According to r2SCAN shifted to the HSE06 gap, CuTaS3 (space group Pnma) has a calculated absorption onset relative to the band gap of 0.03 eV, a threshold energy for direct absorption of 10 per micrometer of 1.47 eV, an optical absorption coefficient for vertical transitions at a wavelength of 589 nm of 14 per μm and an ideal solar cell efficiency η (thickness L = 0.5 μm, direct absorption) of 31.8 %.

According to r2SCAN with the coupling to phonons, KSrNb2O6 (space group P4/mmm) (spin-orbit: if heavy) has an electronic heat capacity coefficient calculated with r2SCAN, after any correction for spin-orbit interaction of 5.70 mJ/(mol K²).

At the DFT-r2SCAN level, AgIrSbO6 (space group P-31c) shows an elastic constant C11 of 235 GPa, an elastic constant C12 of 129 GPa, an elastic constant C13 of 45.0 GPa, an elastic constant C33 of 70.9 GPa, an elastic constant C44 of 13.5 GPa and an elastic constant C15 of -5.4 GPa.

At the DFT-r2SCAN level, Co2SbAsS2 (space group P2_1) (+2% strain applied along the [001] axis) shows a ΔE vs. the undeformed cell of 5.367 meV atom⁻¹ and a uniaxial stress (tension positive) of 5.439 GPa.

According to DFT-r2SCAN, Ti2Ni8IrPtAl4 (space group Pmmm) has a net spin moment of 0.00 Bohr magnetons per atom.

At the DFT-r2SCAN level, BaIr2Al5 (space group Immm) shows an elastic constant C44 of 28.5 GPa, an elastic constant C55 of 25.7 GPa and an elastic constant C66 of 73.5 GPa.

At the DFT-HSE06 level, BaLaHOF2 (space group R-3m) shows a calculated electronic band gap of 4.93 eV.

At the DFT-r2SCAN level, V2FeB2 (space group P4/mbm) shows a maximum ρλ over the transport axes of 19.2 ×10⁻¹⁶ Ω m².